Simulation summary

GGA-PBEsol predicts that 2H-copper indium oxide (P6$_3$/mmc) has a mass per unit volume of 6.399 g/cc, an average nearest-neighbor distance ⟨d$_{NN}$⟩ of 1.922 Å, an a-axis lattice constant of 3.300 Å, a c-axis lattice parameter of 11.58 Å and a mean bond length between the In site and its 6 nearest neighbours of 2.179 Å.

r²SCAN gives tetragonal TiZnGa$_2$ (P4/mmm) a mass per unit volume of 7.07 g/cc, a formation energy with respect to competing phases of -8 meV per atom, a cohesive energy E$_c$ of 3.37 eV/atom and a DOS(E$_F$) of 0.26 per eV per atom.

GGA-PBEsol gives orthorhombic Hf$_3$Mo$_2$ReGe$_3$ (Amm2) a mass per unit volume of 12.63 g/cc and a DOS(E$_F$) of 0.95 per eV per atom.

r²SCAN+rVV10 gives CsBi2CuS4 (R3m) a mass per unit volume of 6.02 g/cc, a formation energy with respect to competing phases of 62 meV per atom and a cohesive energy E$_c$ of 3.40 eV/atom.

As measured, ScPO4 (tetragonal, I41/amd) has a density of 3.7 g/cm³. r²SCAN+D4 predicts that orthorhombic ScPO$_4$ (scandium orthophosphate) (Cmcm) has a mass per unit volume of 3.33 g/cc.

r²SCAN+rVV10 gives orthorhombic SnBrF (P2$_1$2$_1$2$_1$) a mass per unit volume of 4.64 g/cc and a cohesive energy E$_c$ of 3.54 eV/atom.

r²SCAN+rVV10 gives hexagonal YbAuSb (P6$_3$mc) a mass per unit volume of 11.55 g/cc, a formation energy with respect to competing phases of 10 meV per atom, a cohesive energy E$_c$ of 3.86 eV/atom and a DOS(E$_F$) of 0.15 per eV per atom.

r²SCAN gives triclinic LiNbSi$_2$O$_7$·3H$_2$O (P1) a mass per unit volume of 2.77 g/cc and a cohesive energy E$_c$ of 5.02 eV/atom.

r²SCAN predicts that dolomite-type SrSn(BO$_3$)$_2$ has a mass per unit volume of 4.51 g/cc, a formation energy with respect to competing phases of -17 meV per atom and a cohesive energy E$_c$ of 6.07 eV/atom.

Measurements on SbSBr (Pnma) find a density of 4.94 g/cm³ (298 K, X-ray). r²SCAN+D4 gives orthorhombic SbSBr (antimony sulfobromide) (Pmmn) a mass per unit volume of 4.47 g/cc and a formation energy with respect to competing phases of 103 meV per atom.

r²SCAN predicts that orthorhombic LuB$_2$O$_4$F (Amm2) has a mass per unit volume of 4.72 g/cc and a cohesive energy E$_c$ of 6.73 eV/atom.

r²SCAN+rVV10 predicts that tetragonal OsGaAl (P4/nmm) has a mass per unit volume of 11.48 g/cc, a formation energy with respect to competing phases of 25 meV per atom and a cohesive energy E$_c$ of 5.49 eV/atom.